Computed values

Cu3IrCa2 (R-3m) by r2SCAN → permittivity at 633 nm (ε1) -4.1, permittivity at 633 nm (ε2) 26
Ni2ScY (Amm2) by r2SCAN → states at the Fermi level per eV per atom of its element (Y 4d) 0.78, states at the Fermi level per eV per atom of its element (Sc 3d) 0.85, states at the Fermi level per eV per atom of its element (Ni 3d) 0.34
Cr7Ge (P2_1/m) by r2SCAN → largest atomic moment 2.84 μB, magnetisation 0.00 T, size of the spin polarisation at Fermi level 0.00 %
C22H14N8O14 (P-1) by r2SCAN+rVV10 shifted to the HSE06 gap → refractive index at long wavelengths 1.96, electronic permittivity 3.85, refractive index at 589 nm 2.12, birefringence at long wavelengths 0.583, birefringence at 589 nm 0.732, Abbe number 5.9